[r2SCAN shifted to the HSE06 gap] IrCeH4 in C2/c, monoclinic: theoretical onset above band gap = 0.18 eV, onset of direct absorption at 10 per μm = 3.89 eV, direct absorption at 589 nm = 0.00 per μm, efficiency of an ideal solar cell 0.5 μm thick by direct absorption = 13.9 %
[r2SCAN+rVV10] orthorhombic NiSi(001)/trigonal CaMg2Sb2(10-11) stack: shortest distance across = 2.44 Å, interface dipole = 1.45 eV
[DFT (r2SCAN)] Zn2PrPN4 in I-42m, tetragonal: distance to the next valence band = 0.56 eV
[DFT (r2SCAN)] SnMgLaCa in F-43m, cubic: interband ε2 (3 eV) = 9.9, interband ε2 (5 eV) = 5.2
[DFT (r2SCAN)] SbB2O4F in P32, trigonal, T/K = 600: cubic forces at classical thermal displacements percent of harmonic = 16, four phonon percent of heat carrying phonons scattering = 23, tunnelling percent of conductivity = 42
[r2SCAN+rVV10] TaTl2Na3Se6 in C2/m, monoclinic: absorption of a small sphere in water (400 to 700 nm) = 20 μm²/μm³, absorption of a small sphere in water (700 to 1350 nm) = 12 μm²/μm³
[DFT (r2SCAN)] CoNb3 (111) surface in Pm-3n, cubic: work function = 3.71 eV
[DFT (r2SCAN)] Rh2Si on Si(001), with segregated Ir: interface energy = 0.20 J/m²
[r2SCAN with HSE06 band edges] hexagonal rubidium magnesium trifluoride, interstitial F, growth conditions most conducive to defect formation: formation energy with Fermi level at valence band top (charge 0) = 2.43 eV, formation energy with Fermi level at valence band top (charge -1) = 5.74 eV
[DFT (r2SCAN)] ThPdBa2O6 in Fm-3m, cubic: energy above hull = 14 meV/atom, cohesive energy = 5.77 eV/atom, density = 7.64 g/cm³, formation energy with spin-orbit coupling = -2.666 eV/atom
[MN15] AlKSe2 in I-42d, tetragonal, P = 2 GPa: theoretical smallest direct gap = 5.040 eV
[DFT (r2SCAN)] Cu5Ge in C2/m, monoclinic, -3.6% biaxial strain parallel to (100), zero out-of-plane strain: mean distance to the nearest neighbour = 2.442 Å, shortest distance from Cu to its first shell of neighbours = 2.429 Å, longest distance from Cu to its first shell of neighbours = 2.568 Å
[DFT (r2SCAN)] Zn2LiK3H8 in P-3m1, trigonal: distance to the next valence band = 0.20 eV
[r2SCAN+U] Mn2CsO4 in Pmmn, orthorhombic: electrons per atom (filled shells, Cs 5p) = 5.9, band centre from the valence band top (filled shells, Cs 5p) = -8.55 eV, electrons per atom (filled shells, Mn 3d) = 4.8, band centre from the valence band top (filled shells, Mn 3d) = -4.49 eV, electrons per atom (filled shells, O 2p) = 5.0, band centre from the valence band top (filled shells, O 2p) = -3.77 eV
[DFT (r2SCAN)] GaCrNbC in P-6m2, hexagonal: quadrupole coupling size (Cr) = 3.87 MHz, highest NQR line (Cr) = 1.93 MHz, field gradient Vzz (C) = 0.30 ×10²¹ V/m², field gradient's asymmetry (C) = 0.00
[DFT (r2SCAN)] Al2Zn6Ba in P4/mmm, tetragonal: unscreened plasma energy of free electrons = 5.51 eV, least unscreened plasma energy over polarisations = 3.60 eV, lowest plasmon = 11.85 eV, plasmonic quality −ε1/ε2 at 633 nm = 0.42, sunlight absorbed by an opaque piece = 28 %, daylight through a 10 nm film = 15 %